First-principles data

According to SevenNet-l3i5 (machine-learned potential), Gd2AsO2 (space group I4/mmm) has a volume of the conventional unit cell (10 atoms) of 190.0 Å³. At the GGA-PBEsol level, Mn6C2O (space group P-421m) shows a volume of the conventional unit cell of 175.6 Å³, a number of formula units Z of 2 and a volume per atom of 9.758 Å³. At the optB88-vdW level, MgZnO2 (space group Pmmn) shows a volume of the conventional unit cell (8 atoms) of 78.49 Å³. At the PET-MAD-S 1.6 (machine-learned potential) level, GaZn2MgCa (space group I-4m2) shows a volume of the conventional unit cell of 200.8 Å³ and a number of formula units Z of 2. At the r²SCAN level, BiBaLi (space group P-6m2) shows a volume of the conventional unit cell (3 atoms) of 101.4 Å³. At the r2SCAN+rVV10 level, ordered Ga0.6Al0.4P0.6Sb0.4 (space group R3m) shows a volume of the conventional unit cell (hexagonal axes, 30 atoms) of 703.6 Å³. At the r²SCAN level, Zn3Ag2Gd (space group P6/mmm) shows a volume of the conventional unit cell (Z = 1) of 108.7 Å³. At the GGA-PBEsol level, Au3AgCa2Ge2S4Se4 (space group P2) (remark: doubtful: it relaxed to a cell whose proportions differ from the given one's by over 8%) shows a volume of the conventional unit cell (Z = 1) of 382.6 Å³. At the TM level, ordered Ta1.5Nb1.5Pt (space group Pmm2) shows a volume of the conventional unit cell (8 atoms) of 136.5 Å³. At the GGA-PBEsol level, Mn2EuP2 (space group P-3m1) shows a volume of the conventional unit cell of 81.64 Å³, a number of atoms in the cell of 5 and a volume per atom of 16.33 Å³. According to GGA-PBE, K5AuCS (space group R3m) (remark: doubtful) has a volume of the conventional unit cell (hexagonal axes, Z = 3) of 938.5 Å³. At the GGA-PBE level, pyrite-type CdS2 (space group Pa-3) shows a volume of the conventional unit cell of 262.7 Å³ and a number of atoms in the cell of 12. According to r2SCAN+D4, C14H8ClNO2 (space group P212121) has a volume of the conventional unit cell of 1088 Å³, a number of formula units Z of 4 and a volume per atom of 10.46 Å³. At the r²SCAN level, In8Y (space group I4/mmm) shows a volume of the conventional unit cell (18 atoms) of 462.1 Å³ and a volume per atom of 25.67 Å³. At the RPBE level, SnTiBa2O6 (space group Fm-3m) shows a volume of the conventional unit cell (Z = 4) of 572.2 Å³. At the r2SCAN+rVV10 level, InBeRbBr4 (space group P21/m) shows a volume of the conventional unit cell (Z = 2) of 433.6 Å³. According to r2SCAN+rVV10, Al4CdP4Se (space group R3m) has a volume of the conventional unit cell (hexagonal axes, Z = 3) of 649.5 Å³. According to HSE06+D3, CaAsS3 (space group R-3) has a volume of the conventional unit cell (hexagonal axes) of 772.9 Å³, a number of atoms in the cell of 30 and a volume per atom of 25.76 Å³. According to GGA-PBEsol, PdNiGe (space group P4/nmm) has a volume of the conventional unit cell of 79.76 Å³ and a number of atoms in the cell of 6. At the r²SCAN level, Pb2Cd2AsP2Sb (space group C2) shows a volume of the conventional unit cell of 479.3 Å³ and a number of formula units Z of 2. According to r²SCAN, HfAu2BaSe3S (space group P1) has a volume of the conventional unit cell of 229.0 Å³ and a number of atoms in the cell of 8. At the r2SCAN+rVV10 level, In3AsO7 (space group Cmcm) shows a volume of the conventional unit cell of 495.9 Å³ and a number of formula units Z of 4. According to GGA-PBEsol, anatase-type zirconium dioxide has a volume of the conventional unit cell (12 atoms) of 170.7 Å³. At the r2SCAN+rVV10 level, Na2LuBiTe4 (space group Imma) shows a volume of the conventional unit cell (32 atoms) of 994.2 Å³. According to SevenNet-l3i5 (machine-learned potential), Sc7BiO4Te8 (space group I4mm) has a volume of the conventional unit cell of 970.9 Å³, a number of formula units Z of 2 and a volume per atom of 24.27 Å³. At the r²SCAN level, Mo2IrZn (space group P4/mmm) shows a volume of the conventional unit cell (Z = 1) of 58.51 Å³. At the HSE level, In20LuLa11O48 (space group F222) shows a volume of the conventional unit cell of 4717 Å³ and a number of atoms in the cell of 320. According to r²SCAN, lanthanum hexaboride (space group Pm-3m) has a volume of the conventional unit cell (7 atoms) of 71.62 Å³ and a volume per atom of 10.23 Å³. At the SevenNet-l3i5 (machine-learned potential) level, titanium orthosilicate (space group Cmmm) shows a volume of the conventional unit cell (Z = 2) of 112.0 Å³ and a volume per atom of 9.334 Å³. According to SevenNet-0 (machine-learned potential), Cd3SSe2 (space group I-4m2) has a volume of the conventional unit cell of 344.2 Å³ and a number of formula units Z of 2. According to HSE, HgSn2Pb2S5 (space group Cm) has a volume of the conventional unit cell (20 atoms) of 520.4 Å³. At the r²SCAN level, TiMoB (space group Cmcm) shows a volume of the conventional unit cell of 145.9 Å³ and a number of formula units Z of 4.